r2SCAN gives orthorhombic Ag2GeTe3 [Cmc21] a volume of the conventional unit cell of 752.0 Å³ and a number of formula units Z of 4.

r2SCAN gives monoclinic Na3TbHfO5 [P2/c] a unit cell volume (Z = 8) of 1036 Å³.

optB88-vdW predicts that AgAuSn8 [C222] has a volume of the conventional unit cell of 529.2 Å³ and a number of atoms in the cell of 20.

PW91 gives YPd2B2C [I4/mmm] a unit cell volume (Z = 2) of 154.5 Å³ and a volume per atom of 12.87 Å³.

r2SCAN+rVV10 gives monoclinic Co2Sc2Se5 [C2/m] a unit-cell volume of 406.6 Å³, a number of formula units Z of 2 and a volume per atom of 22.59 Å³.

r2SCAN+rVV10 predicts that Ge7Si9 [P1] has a unit-cell volume of 673.6 Å³, a number of atoms in the cell of 32 and a volume per atom of 21.05 Å³.

optB88-vdW predicts that Cd5ZnO6 [P-6m2] has a unit-cell volume of 185.0 Å³, a number of atoms in the cell of 12 and a volume per atom of 15.41 Å³.

r2SCAN gives orthorhombic Zr2Sn [Pnma] a unit cell volume of 278.6 Å³ and a number of atoms in the cell of 12.

r2SCAN+rVV10 predicts that monoclinic KCeSiS4 [P21] has a cell volume V (Z = 2) of 352.5 Å³.

PBEsol gives tetragonal Si5C [I-4m2] a unit cell volume (Z = 2) of 196.0 Å³ and a volume per atom of 16.33 Å³.

r2SCAN+rVV10 predicts that SnWO5 [P-1] has a unit cell volume (14 atoms) of 163.8 Å³.

r2SCAN gives monoclinic ZrSiP2 [Pm] a volume of the unit cell (Z = 1) of 67.92 Å³.

HSE06 gives trigonal BaTiAs2O8 [P-3] a volume of the conventional unit cell of 176.3 Å³, a number of formula units Z of 1 and a volume per atom of 14.69 Å³.

PBEsol gives CaHAs [Pnma] a cell volume of 219.3 Å³ and a number of atoms in the cell of 12.

r2SCAN gives trigonal SbGa2Al3As6 [P3m1] a conventional cell volume (Z = 1) of 294.1 Å³.

PBE predicts that monoclinic YSc2Al2N5 [Cm] has a unit cell volume (20 atoms) of 222.0 Å³ and a volume per atom of 11.10 Å³.

r2SCAN gives β-SiB3 a conventional cell volume (64 atoms) of 651.5 Å³.

MS-PBEl gives orthorhombic Ti5In [Cmmm] a cell volume (12 atoms) of 215.4 Å³.

PBE+D3(BJ) predicts that orthorhombic NbW3Se8 [Pmm2] has a volume of the conventional unit cell of 241.3 Å³ and a number of formula units Z of 1.

LDA predicts that rhombohedral Rh3In4 [R-3m] has a unit-cell volume (hexagonal axes) of 369.0 Å³ and a number of formula units Z of 3.

PET-MAD-S 1.6 (machine-learned potential) gives cubic HgO2 [Pa-3] a volume of the unit cell of 164.8 Å³ and a number of formula units Z of 4.

r2SCAN gives K3GdTe2O9 [P63/mmc] a cell volume (30 atoms) of 455.7 Å³.

LAK gives trigonal InGaN2 [P3m1] a unit cell volume of 55.79 Å³ and a number of formula units Z of 1.

PET-OMat-S (machine-learned potential) gives cubic K2LiScCl6 [Fm-3m] a unit cell volume (Z = 4) of 1036 Å³.